Calculated properties

1. YMg2Au2Zn2 (R-3m): r2SCAN ωp 5.43 eV, rms electron group velocity at EF 7.04 ×10⁵ m/s, ρ0 × λ 12.8 ×10⁻¹⁶ Ω m², lowest free-carrier plasma energy 4.12 eV, max. plasma freq. 5.98 eV, resistivity–mean free path product along the best axis 11.0 ×10⁻¹⁶ Ω m²
2. La2Ag2Ga (No. 12): r2SCAN ωp 2.39 eV, rms electron group velocity at EF 2.53 ×10⁵ m/s, ρ0 × λ 23.5 ×10⁻¹⁶ Ω m², lowest free-carrier plasma energy 1.99 eV, max. plasma freq. 2.60 eV, resistivity–mean free path product along the best axis 20.5 ×10⁻¹⁶ Ω m²
3. MgAl5 (No. 187): r2SCAN ωp 9.41 eV, rms electron group velocity at EF 12.5 ×10⁵ m/s, ρ0 × λ 7.34 ×10⁻¹⁶ Ω m², lowest free-carrier plasma energy 9.06 eV, max. plasma freq. 9.58 eV, resistivity–mean free path product along the best axis 6.93 ×10⁻¹⁶ Ω m²
4. AgCu7F12 (R-3): r²SCAN+U ωp 0.66 eV, rms electron group velocity at EF 0.56 ×10⁵ m/s, ρ0 × λ 69.8 ×10⁻¹⁶ Ω m², lowest free-carrier plasma energy 0.40 eV, max. plasma freq. 0.75 eV, resistivity–mean free path product along the best axis 55.3 ×10⁻¹⁶ Ω m²
5. WMoRh2 (No. 25): r2SCAN ωp 6.71 eV, rms electron group velocity at EF 5.97 ×10⁵ m/s, ρ0 × λ 6.83 ×10⁻¹⁶ Ω m², lowest free-carrier plasma energy 6.11 eV, max. plasma freq. 7.49 eV, resistivity–mean free path product along the best axis 5.46 ×10⁻¹⁶ Ω m²
6. La2MgIr2 (No. 15): r2SCAN ωp 2.20 eV, rms electron group velocity at EF 3.38 ×10⁵ m/s, ρ0 × λ 36.4 ×10⁻¹⁶ Ω m², lowest free-carrier plasma energy 1.82 eV, max. plasma freq. 2.60 eV, resistivity–mean free path product along the best axis 27.0 ×10⁻¹⁶ Ω m²
7. CuGa5 (No. 140): r2SCAN ωp 6.51 eV, rms electron group velocity at EF 9.53 ×10⁵ m/s, ρ0 × λ 12.1 ×10⁻¹⁶ Ω m², lowest free-carrier plasma energy 5.81 eV, max. plasma freq. 7.72 eV, resistivity–mean free path product along the best axis 9.28 ×10⁻¹⁶ Ω m²
8. NiRhZnGe (I-4m2): r2SCAN ωp 6.04 eV, rms electron group velocity at EF 7.08 ×10⁵ m/s, ρ0 × λ 10.4 ×10⁻¹⁶ Ω m², lowest free-carrier plasma energy 4.89 eV, max. plasma freq. 7.84 eV, resistivity–mean free path product along the best axis 6.34 ×10⁻¹⁶ Ω m²
9. Fe3Ga2 (No. 166): r2SCAN ωp 3.90 eV, rms electron group velocity at EF 4.12 ×10⁵ m/s, ρ0 × λ 15.9 ×10⁻¹⁶ Ω m², lowest free-carrier plasma energy 3.60 eV, max. plasma freq. 4.46 eV, resistivity–mean free path product along the best axis 13.0 ×10⁻¹⁶ Ω m²
10. Hf3Zr3Pt4 (No. 6): r2SCAN ωp 2.88 eV, rms electron group velocity at EF 2.58 ×10⁵ m/s, ρ0 × λ 16.8 ×10⁻¹⁶ Ω m², lowest free-carrier plasma energy 2.67 eV, max. plasma freq. 2.99 eV, resistivity–mean free path product along the best axis 15.3 ×10⁻¹⁶ Ω m²
11. MgTi2Pd9 (P4/mmm): r2SCAN ωp 3.48 eV, rms electron group velocity at EF 3.46 ×10⁵ m/s, ρ0 × λ 16.4 ×10⁻¹⁶ Ω m², lowest free-carrier plasma energy 2.39 eV, max. plasma freq. 3.92 eV, resistivity–mean free path product along the best axis 13.6 ×10⁻¹⁶ Ω m²
12. ZrCrPt6 (P4/mmm): r2SCAN ωp 3.37 eV, rms electron group velocity at EF 2.81 ×10⁵ m/s, ρ0 × λ 14.0 ×10⁻¹⁶ Ω m², lowest free-carrier plasma energy 2.23 eV, max. plasma freq. 3.81 eV, resistivity–mean free path product along the best axis 10.9 ×10⁻¹⁶ Ω m²
13. Co2GaAl (No. 225): r2SCAN ωp 4.27 eV, rms electron group velocity at EF 6.25 ×10⁵ m/s, ρ0 × λ 19.0 ×10⁻¹⁶ Ω m²
14. Mg3Pd12Bi (No. 123): r2SCAN ωp 3.57 eV, rms electron group velocity at EF 3.28 ×10⁵ m/s, ρ0 × λ 16.3 ×10⁻¹⁶ Ω m², lowest free-carrier plasma energy 3.28 eV, max. plasma freq. 3.71 eV, resistivity–mean free path product along the best axis 14.3 ×10⁻¹⁶ Ω m²
15. IrPtSi2 (Pmc21): r2SCAN ωp 4.01 eV, rms electron group velocity at EF 8.41 ×10⁵ m/s, ρ0 × λ 26.1 ×10⁻¹⁶ Ω m², lowest free-carrier plasma energy 2.93 eV, max. plasma freq. 5.52 eV, resistivity–mean free path product along the best axis 14.0 ×10⁻¹⁶ Ω m²
16. La10Ga3Te3 (No. 189): r2SCAN ωp 1.77 eV, rms electron group velocity at EF 2.20 ×10⁵ m/s, ρ0 × λ 40.2 ×10⁻¹⁶ Ω m², lowest free-carrier plasma energy 1.36 eV, max. plasma freq. 2.38 eV, resistivity–mean free path product along the best axis 27.1 ×10⁻¹⁶ Ω m²